DFT results

Crystal & Symmetry & Method & Volume per atom [A^3/atom] \\
\hline
monoclinic Ra$_2$N$_2$I & #15 & r2SCAN+rVV10 & 28.9 \\